## LiBiSe2 (R-3m)
r2SCAN+rVV10 results
volume of the conventional unit cell (hexagonal axes): 286.2 Å³
number of atoms in the cell: 12

## cubic perovskite KBiO3 (Pm-3m)
PBE+D3(BJ) results
unit cell volume (Z = 1): 79.03 Å³
volume per atom: 15.81 Å³

## Ta4Cu (I4/m)
r²SCAN results
unit-cell volume (10 atoms): 169.9 Å³

## Cu2AgSn (Fm-3m)
r²SCAN results
unit-cell volume: 250.2 Å³
number of formula units Z: 4
volume per atom: 15.64 Å³

## Rb2NaNbSe4 (I-42m)
SevenNet-0 (machine-learned potential) results
unit-cell volume (16 atoms): 537.3 Å³
volume per atom: 33.58 Å³

## FePtAuCu (I-4m2)
EAM (force field) results
unit cell volume (8 atoms): 107.4 Å³

## Al5GaP6 (P31m)
PBE results
cell volume: 250.6 Å³
number of formula units Z: 1

## ordered In0.8Ga0.2Sb0.8As0.2 (I-4m2)
PBEsol results
cell volume: 642.2 Å³
number of atoms in the cell: 20
volume per atom: 32.11 Å³

## TiGeTe4 (P2/m)
r2SCAN+rVV10 results
cell volume V: 169.9 Å³
number of formula units Z: 1

## Zn7Se4S2Te (Cm)
Stillinger-Weber (force field) results
unit cell volume: 639.8 Å³
number of formula units Z: 2

## wurtzite Si0.5Ge0.5
GFN1-xTB (tight binding) results
unit cell volume (4 atoms): 92.63 Å³

## Sr2NiWO6 (I4/m)
r²SCAN results
conventional cell volume (20 atoms): 244.4 Å³

## MoRu3Ge4 (R3)
r²SCAN results
unit cell volume (hexagonal axes, 24 atoms): 349.5 Å³

## Ta3MoZn8 (P3m1)
r²SCAN results
unit cell volume (Z = 1): 171.7 Å³
volume per atom: 14.31 Å³

## PtRh (R-3m)
r²SCAN results
unit-cell volume (hexagonal axes, Z = 3): 87.39 Å³

## WNb2S6 (P-6m2)
r2SCAN+D3(BJ) results
cell volume V (Z = 1): 173.7 Å³

## CdGeSbAs (Cc)
r2SCAN+rVV10 results
cell volume V: 445.8 Å³
number of atoms in the cell: 16

## Ga3SiCP2N (Pm)
PBEsol results
conventional cell volume (Z = 1): 119.3 Å³
volume per atom: 14.91 Å³

## LiYPdGe2 (I-4m2)
r²SCAN results
conventional cell volume (Z = 2): 177.8 Å³
volume per atom: 17.78 Å³

## ZrNbMn4 (P-3m1)
PET-OMat-S (machine-learned potential) results
unit cell volume (12 atoms): 165.3 Å³

## Li2SrS2 (P-3m1)
WC results
cell volume: 101.2 Å³
number of formula units Z: 1
volume per atom: 20.23 Å³

## MoCoSi4 (R-3m)
PBEsol results
unit cell volume (hexagonal axes): 251.5 Å³
number of formula units Z: 3

## A15 Nb3Ge (Pm-3n)
r²SCAN results
unit-cell volume (8 atoms): 136.4 Å³
volume per atom: 17.05 Å³

## Ge5TeSe4 (R3m)
r2SCAN+rVV10 results
volume of the unit cell (hexagonal axes): 712.5 Å³
number of formula units Z: 3
volume per atom: 23.75 Å³